Computed values

| formula | space group | method | result |
|---|---|---|---|
| MgZrPbO5 | P-1, #2 | SevenNet-0 (machine-learned potential) | volume of the conventional unit cell 212.2 Å³; number of atoms in the cell 16 |
| LiMg8Zn4Ta7N20 | P1, #1 | r2SCAN meta-GGA | cell volume V 519.2 Å³; number of atoms in the cell 40 |
| Sr4AuGa | P4/mmm, #123 | PET-MAD-S 1.6 (machine-learned potential) | volume of the conventional unit cell (6 atoms) 220.7 Å³ |
| BaNi2AsSb | I4mm, #107 | MACE-MPA-0 (machine-learned potential) | unit cell volume 220.0 Å³; number of atoms in the cell 10 |
| CoAgCuPd | P3m1, #156 | MACE-MPA-0 (machine-learned potential) | unit cell volume 191.0 Å³; number of atoms in the cell 12 |
| Cs3NiO2(O2) | P1, #1 | r²SCAN+U | unit cell volume (Z = 2) 376.8 Å³; volume per atom 23.55 Å³ |
| SC16 gallium(III) arsenide | - | PBEsol+D3(BJ) | unit cell volume 320.7 Å³; number of atoms in the cell 16; volume per atom 20.04 Å³ |
| RaAg2SiS4 | I222, #23 | r2SCAN meta-GGA | cell volume V (Z = 2) 386.2 Å³; volume per atom 24.14 Å³ |
| In6AlP4As3 | R3m | DFT (PBEsol) | volume of the unit cell (hexagonal axes, 42 atoms) 1084 Å³ |
| LiSc2AuO4 | C2/m, #12 | DFT (PBE) | unit cell volume (16 atoms) 217.6 Å³ |
| B3 beryllium telluride | - | DFT (PBE) | unit cell volume 182.0 Å³; number of atoms in the cell 8 |
| Ti4Ru6Bi2SbAs | Cm, #8 | PET-OMAD-S+D3(BJ) (machine-learned potential) | conventional cell volume 449.5 Å³; number of atoms in the cell 28 |
| Na6PbO5 | I4mm, #107 | DFT (PBE) | conventional cell volume (Z = 2) 343.3 Å³ |
| Mn2GaN | C2/m | r2SCAN meta-GGA | volume of the unit cell (Z = 2) 95.84 Å³ |
| SmPdIn | P-62m, #189 | r2SCAN meta-GGA | cell volume V (9 atoms) 202.7 Å³; volume per atom 22.52 Å³ |
| HfVN2 | P-6, #174 | DFT (PBEsol) | volume of the unit cell 120.8 Å³; number of formula units Z 3 |
| lithia | Pn-3m, #224 | DFT (PBEsol) | unit cell volume 70.85 Å³; number of formula units Z 2 |
| HfZr4C4 | C2/c | r2SCAN meta-GGA | unit cell volume (36 atoms) 519.8 Å³; volume per atom 14.44 Å³ |
| Pb5SSe4 | P-1, #2 | PET-OMAD-S (machine-learned potential) | volume of the unit cell (10 atoms) 278.7 Å³ |
| IrPS | Pmn21 | r2SCAN meta-GGA | volume of the conventional unit cell (6 atoms) 93.90 Å³; volume per atom 15.65 Å³ |
| HfTa5N6 | P-6m2 | PET-OMat-S (machine-learned potential) | volume of the unit cell 130.5 Å³; number of atoms in the cell 12; volume per atom 10.88 Å³ |
| ZnSbF5 | P21/c, #14 | r2SCAN meta-GGA | conventional cell volume (28 atoms) 390.6 Å³ |
| TiVW2O10 | Pmm2, #25 | SevenNet-l3i5 (machine-learned potential) | cell volume V (Z = 1) 172.1 Å³ |
| WMoNi2 | Pm, #6 | EAM (force field) | conventional cell volume 55.59 Å³; number of formula units Z 1 |
| Fe6GeTe3 | P63/m, #176 | r2SCAN meta-GGA | volume of the conventional unit cell 370.6 Å³; number of atoms in the cell 20; volume per atom 18.53 Å³ |
| H-lanthanum borate | - | DFT (PBE) | volume of the conventional unit cell 131.3 Å³; number of formula units Z 2; volume per atom 13.13 Å³ |
| Ag4Al | R-3m | MACE-MPA-0 (machine-learned potential) | cell volume V (hexagonal axes, Z = 3) 262.6 Å³; volume per atom 17.51 Å³ |
| Ti5Ga4 | P63/mcm, #193 | DFT (PBEsol) | unit cell volume (18 atoms) 279.5 Å³ |
| Zn5HgSe4Te2 | P31m, #157 | DFT (PBEsol) | cell volume 302.3 Å³; number of formula units Z 1; volume per atom 25.19 Å³ |
| CdZnS2 | P3m1 | DFT (PBEsol) | unit-cell volume 88.85 Å³; number of formula units Z 1 |
| Sc3Ga | Pm-3m, #221 | DFT (PBE) | cell volume V 84.68 Å³; number of formula units Z 1 |
| RbNa3Ag2Sb2 | Pm, #6 | r²SCAN+rVV10 | cell volume 230.7 Å³; number of atoms in the cell 8 |